Task: estimate the r²SCAN result for Sr2Pd2Sn3 (space group C2/m).
Answer: ε2^inter(0.5 eV) 58, ε2^inter(0.75 eV) 41, ε2^inter(1 eV) 24, ε2^inter(1.25 eV) 24, ε2^inter(1.5 eV) 20 and ε2^inter(2 eV) 16

Q: What does r²SCAN give for orthorhombic magnesium silver antimonide (space group Pnma, #62)?
A: The ε2^inter(0.5 eV) is 1.6, the ε2^inter(0.75 eV) is 2.6, the ε2^inter(1 eV) is 4.3, the ε2^inter(1.25 eV) is 5.4, the ε2^inter(1.5 eV) is 7.7 and the ε2^inter(2 eV) is 23.

Task: estimate the r²SCAN result for orthorhombic AuPt2Ba3 (space group Cmmm, #65).
Answer: ε2^inter(3 eV) 13 and ε2^inter(5 eV) 6.3

Task: estimate the r²SCAN+rVV10 result for Y2ZrTe4 (space group C2/m).
Answer: ε2^inter(0.5 eV) 20, ε2^inter(0.75 eV) 18, ε2^inter(1 eV) 14, ε2^inter(1.25 eV) 8.4, ε2^inter(1.5 eV) 6.2 and ε2^inter(2 eV) 7.9

Q: What does r²SCAN give for tetragonal Cr4LaN4 (space group I4/m, #87)?
A: The ε2^inter(3 eV) is 10 and the ε2^inter(5 eV) is 8.8.

Q: What does r²SCAN give for UNiSb2 (space group P4/nmm)?
A: The ε2^inter(0.5 eV) is 61, the ε2^inter(0.75 eV) is 45, the ε2^inter(1 eV) is 45, the ε2^inter(1.25 eV) is 33, the ε2^inter(1.5 eV) is 24 and the ε2^inter(2 eV) is 14.

Task: estimate the r²SCAN result for tetragonal ZnPtSc2 (space group P4/mmm, #123).
Answer: ε2^inter(0.5 eV) 52, ε2^inter(0.75 eV) 20, ε2^inter(1 eV) 23, ε2^inter(1.25 eV) 21, ε2^inter(1.5 eV) 17 and ε2^inter(2 eV) 9.8

Q: What does r²SCAN give for monoclinic Pt2YGe3 (space group C2/m, #12)?
A: The ε2^inter(0.5 eV) is 56, the ε2^inter(0.75 eV) is 40, the ε2^inter(1 eV) is 35, the ε2^inter(1.25 eV) is 29, the ε2^inter(1.5 eV) is 28 and the ε2^inter(2 eV) is 24.

Q: What does r²SCAN give for LaPdScSe3 (space group P21/m)?
A: The ε2^inter(0.5 eV) is 0.41, the ε2^inter(0.75 eV) is 0.75, the ε2^inter(1 eV) is 2.0, the ε2^inter(1.25 eV) is 2.5, the ε2^inter(1.5 eV) is 3.2 and the ε2^inter(2 eV) is 7.8.

Q: What does r²SCAN give for rhombohedral Al13Fe3 (space group R3c, #161)?
A: The ε2^inter(3 eV) is 27 and the ε2^inter(5 eV) is 11.

Q: What does r²SCAN give for Ba3AgAu3 (space group Imm2)?
A: The ε2^inter(0.5 eV) is 29, the ε2^inter(0.75 eV) is 19, the ε2^inter(1 eV) is 17, the ε2^inter(1.25 eV) is 24, the ε2^inter(1.5 eV) is 20 and the ε2^inter(2 eV) is 11.

Q: What does r²SCAN give for tetragonal RhTiZr (space group P4/nmm, #129)?
A: The ε2^inter(3 eV) is 17 and the ε2^inter(5 eV) is 11.

Q: What does r²SCAN give for tetragonal ZnRh3Y2Si4 (space group P-4m2, #115)?
A: The ε2^inter(0.5 eV) is 81, the ε2^inter(0.75 eV) is 50, the ε2^inter(1 eV) is 33, the ε2^inter(1.25 eV) is 22, the ε2^inter(1.5 eV) is 16 and the ε2^inter(2 eV) is 11.

Q: What does r²SCAN give for orthorhombic Zn2NiMgSr (space group Imm2, #44)?
A: The ε2^inter(3 eV) is 6.6 and the ε2^inter(5 eV) is 3.2.

Q: What does r²SCAN+rVV10 give for monoclinic Sn3HgSbAs (space group P2_1/m, #11)?
A: The ε2^inter(0.5 eV) is 173, the ε2^inter(0.75 eV) is 104, the ε2^inter(1 eV) is 84, the ε2^inter(1.25 eV) is 47, the ε2^inter(1.5 eV) is 33 and the ε2^inter(2 eV) is 23.

Q: What does r²SCAN give for Ca2MgRh3 (space group P63/mmc)?
A: The ε2^inter(0.5 eV) is 46, the ε2^inter(0.75 eV) is 45, the ε2^inter(1 eV) is 42, the ε2^inter(1.25 eV) is 21, the ε2^inter(1.5 eV) is 20 and the ε2^inter(2 eV) is 19.

Q: What does r²SCAN give for monoclinic AuY4PSe2 (space group P2/m, #10)?
A: The ε2^inter(3 eV) is 7.2 and the ε2^inter(5 eV) is 7.6.

Task: estimate the r²SCAN result for Chevrel-phase Mo6SnS8.
Answer: ε2^inter(3 eV) 16 and ε2^inter(5 eV) 12

Q: What does r²SCAN give for Y3TeO7 (space group Cmcm)?
A: The ε2^inter(3 eV) is 0.68 and the ε2^inter(5 eV) is 1.0.

Q: What does r²SCAN give for orthorhombic NbTiP (space group Pnma, #62)?
A: The ε2^inter(0.5 eV) is 74, the ε2^inter(0.75 eV) is 56, the ε2^inter(1 eV) is 46, the ε2^inter(1.25 eV) is 40, the ε2^inter(1.5 eV) is 30 and the ε2^inter(2 eV) is 22.

Task: estimate the r²SCAN result for hexagonal Ga6ZrSc2 (space group P6/mmm, #191).
Answer: ε2^inter(3 eV) 21 and ε2^inter(5 eV) 12

Task: estimate the r²SCAN result for monoclinic Al4W3Ge2 (space group C2, #5).
Answer: ε2^inter(3 eV) 14 and ε2^inter(5 eV) 19

Q: What does r²SCAN give for tetragonal RuY2F2 (space group I4/mmm, #139)?
A: The ε2^inter(3 eV) is 6.9 and the ε2^inter(5 eV) is 3.7.

Q: What does r²SCAN give for Ti3Fe2Ni (space group P4/mmm)?
A: The ε2^inter(0.5 eV) is 31, the ε2^inter(0.75 eV) is 31, the ε2^inter(1 eV) is 29, the ε2^inter(1.25 eV) is 25, the ε2^inter(1.5 eV) is 23 and the ε2^inter(2 eV) is 20.

Task: estimate the r²SCAN result for triclinic ZnZr6N (space group P-1, #2).
Answer: ε2^inter(3 eV) 14 and ε2^inter(5 eV) 7.7

Task: estimate the r²SCAN+rVV10 result for CoN2Se2 (space group C2/m).
Answer: ε2^inter(3 eV) 7.1 and ε2^inter(5 eV) 2.6

Task: estimate the r²SCAN result for tetragonal Zn8Cu4Sc (space group I4/mmm, #139).
Answer: ε2^inter(3 eV) 15 and ε2^inter(5 eV) 5.7

Task: estimate the r²SCAN result for tetragonal Ga4CuPd3Y2 (space group P-4m2, #115).
Answer: ε2^inter(0.5 eV) 100, ε2^inter(0.75 eV) 48, ε2^inter(1 eV) 29, ε2^inter(1.25 eV) 18, ε2^inter(1.5 eV) 14 and ε2^inter(2 eV) 8.5

Q: What does r²SCAN give for Ni3Sn-type AlLa3 (space group P6_3/mmc, #194)?
A: The ε2^inter(0.5 eV) is 60, the ε2^inter(0.75 eV) is 43, the ε2^inter(1 eV) is 37, the ε2^inter(1.25 eV) is 37, the ε2^inter(1.5 eV) is 41 and the ε2^inter(2 eV) is 27.

Task: estimate the r²SCAN result for tetragonal Al2Cu2Sc (space group I4/mmm, #139).
Answer: ε2^inter(0.5 eV) 59, ε2^inter(0.75 eV) 45, ε2^inter(1 eV) 27, ε2^inter(1.25 eV) 15, ε2^inter(1.5 eV) 9.8 and ε2^inter(2 eV) 7.6

Q: What does r²SCAN give for TbPtGe2 (space group Immm)?
A: The ε2^inter(0.5 eV) is 33, the ε2^inter(0.75 eV) is 29, the ε2^inter(1 eV) is 20, the ε2^inter(1.25 eV) is 16, the ε2^inter(1.5 eV) is 19 and the ε2^inter(2 eV) is 19.

Q: What does r²SCAN give for orthorhombic Ga3Ni4Y2 (space group Cmce, #64)?
A: The ε2^inter(3 eV) is 12 and the ε2^inter(5 eV) is 6.8.